Simulation summary

Compound, Symmetry, System, Theory, Remark, Result, expt.
R-3c GaBO3(10-14) on P42/mnm TiO2(100), -, -, r2SCAN+rVV10 with HSE06 band edges, -, valence band lineup (GaBO3 measured from TiO2) -0.745 eV; conduction band lineup (GaBO3 measured from TiO2) 2.19 eV, -
hexagonal BiPd, "P63/mmc, #194", -, r²SCAN, -, Pd RMS displacement per axis at 0 K 0.042 angstrom; Bi RMS displacement per axis at 0 K 0.035 angstrom, -
rhombohedral GaZn2Ag, "R3m, #160", applied [1-100]–[11-20] shear of +3.38%, HISS, -, density of states within about 0.2 eV of the Fermi energy 0.257 states/eV per atom; avg. Fermi velocity vF 10.63 10⁵ m/s; elastic strain energy 1.274 meV atom⁻¹; tangential stress 0.435 GPa, -
2H-niobium disulphide, "P63/mmc, #194", -, r2SCAN+rVV10, -, ρ 4.45 g/cm3; decomposition energy (negative if stable) -2 meV atom⁻¹, density = 4.41 g/cm³ (hexagonal)
tetragonal Al2CS, "P-4m2, #115", under 6 GPa pressure, DFT-LDA, -, calculated energy gap 0.29 eV, -
YVO4 (110) [I41/amd]/Cu2HgSiS4 (110) [Pmn21], -, -, r2SCAN+rVV10 with HSE06 band edges, -, valence band lineup (YVO4 measured from Cu2HgSiS4) -3.07 eV; conduction band lineup (YVO4 measured from Cu2HgSiS4) -0.252 eV, -
rhombohedral ZrY2CaO6, "R3, #146", applied [0001]–[11-20] shear of +6.75%, r²SCAN, doubtful, conduction-band effective mass 1.79 mₑ, -
hexagonal SnSc4C2Te, "P-6m2, #187", -, r²SCAN, -, elastic tensor component C11 186 GPa; elastic tensor component C12 57.4 GPa; elastic tensor component C13 60.4 GPa; elastic tensor component C33 192 GPa; elastic tensor component C44 64.8 GPa, -